First-principles data

r2SCAN with HSE06 band edges predicts that the hydrogen interstitial (Hᵢ) in monoclinic AlBaNbO₅ (space group C2/c) has a ZPL (h⁺ capture at q = 0) of 3.78 eV, a relaxation energy E_rel (hole capture, initial charge 0) of 0.99 eV, a mean phonon energy ħω for hole capture at q = 0 of 85 meV, a HR factor S, lower limit (h⁺ capture, charge state 0) of 11.6, a classical activation energy for non-radiative capture of a hole by the defect with charge 0 of 1.97 eV and a luminescence peak if a centre of charge 0 captures a hole radiatively of 2.79 eV.
HSE06+SOC gives rhombohedral TlBiTe₂ (thallium bismuth telluride) (space group R3̄m) an undoped conductivity σ along lattice vector a divided by scattering time τ at 300 K of 0.64 ×10¹⁸ per Ω m s, an undoped conductivity σ along lattice vector a divided by scattering time τ at 600 K of 3.2 ×10¹⁸ per Ω m s, an undoped conductivity σ along lattice vector a divided by scattering time τ at 900 K of 7.7 ×10¹⁸ per Ω m s, an undoped electrical conductivity over relaxation time along the c axis at 300 K of 0.32 ×10¹⁸ per Ω m s, an undoped electrical conductivity over relaxation time along the c axis at 600 K of 2.0 ×10¹⁸ per Ω m s and an undoped electrical conductivity over relaxation time along the c axis at 900 K of 5.0 ×10¹⁸ per Ω m s.
r2SCAN+rVV10 shifted to the HSE06 gap predicts that rhombohedral Cl₆Na₃Sn (space group R3) has a calculated excess of the optical onset over the energy gap of 0.08 eV, a direct absorption onset at α = 10 μm⁻¹ of 1.05 eV, a linear absorption coefficient (direct transitions, 589 nm) of 0.00 per μm and an ideal PCE at 0.5 μm absorber thickness (direct transitions only) of 2.4 %.
r2SCAN meta-GGA gives tetragonal Ca₂Co₄Ge₃P (space group P4mm) a zz component of the P electric-field-gradient tensor in its principal axis system of 5.08 ×10²¹ V/m² and a phosphorus electric field gradient (EFG) asymmetry parameter of 0.00.
r2SCAN meta-GGA predicts that orthorhombic HfScZr₄ (space group Immm) has an intensity reflection coefficient at 450 nm of 58 %, an intensity reflection coefficient at 550 nm of 54 %, an intensity reflection coefficient at 633 nm of 53 % and an intensity reflection coefficient at 650 nm of 53 %.
r2SCAN with HSE06 band edges predicts that the hydrogen interstitial (Hᵢ) in monoclinic Sb₂(SO₄)₃ (antimony trisulfate) (space group P2₁/c) (under the most favorable growth conditions for the defect) (remark: further charges may be stable) has a ΔH_f (E_F = E_VBM + E_g/2) of 0.77 eV.
HSE03+SOC gives hexagonal N₃Ta₂V (space group P6̄2c) a cell volume per atom of 10.6 Å3/atom.
r2SCAN meta-GGA gives tetragonal MgP₄Si₂Zn (space group I4̄) a thermal pressure coefficient along the a axis at 300 K of 1.4 MPa/K, a thermal pressure coefficient along the b axis at 300 K of 1.4 MPa/K and a thermal pressure slope ∂P_th/∂T along c at 300 K of 0.97 MPa/K.
r2SCAN meta-GGA predicts that Sr2Pt4CuSb3 (space group P-4m2) has an absorption cross section per unit volume of a small sphere in water from 400 to 700 nm of 21 μm²/μm³ and an absorption cross section per unit volume of a small sphere in water from 700 to 1350 nm of 8.5 μm²/μm³.
r2SCAN meta-GGA predicts that CoCuSn6 (space group R-3) has a density of states at the Fermi energy including spin-orbit interaction of 0.55 per eV per atom.
r2SCAN meta-GGA gives TiV3C2As2 (space group P3m1) an intensity reflection coefficient at 450 nm of 40 %, an intensity reflection coefficient at 550 nm of 54 %, an intensity reflection coefficient at 633 nm of 55 % and an intensity reflection coefficient at 650 nm of 56 %.
r2SCAN meta-GGA predicts that rhombohedral Hf₂Mn₃Ni (space group R3̄m) has a bulk modulus K of 113 GPa.
DFT (PBEsol) gives Pd4TeS (space group P-3m1) (2 + 2 superlattice) a bulk modulus K of 140 GPa.
r2SCAN meta-GGA gives monoclinic Ce₂CoGe (space group P2₁/m) a zz component of the Co electric-field-gradient tensor in its principal axis system of 15.2 ×10²¹ V/m², a cobalt electric field gradient (EFG) asymmetry parameter of 0.31, a Co NQCC (absolute value) of 155 MHz, a highest NQR transition frequency for Co of 32.8 MHz, a zz component of the Ge electric-field-gradient tensor in its principal axis system of 2.71 ×10²¹ V/m² and a germanium electric field gradient (EFG) asymmetry parameter of 0.01.
r2SCAN meta-GGA gives tetragonal Ge₂HoMn₂ (space group I4/mmm) a shear modulus of elasticity of 50 GPa and an E-modulus of 127 GPa.
r2SCANh predicts that MnHfO3 (space group R-3) has a calculated minimum direct energy gap of 4.60 eV, a density of 7.73 g/cm^3 and an energy relative to competing phases of 40 meV/atom.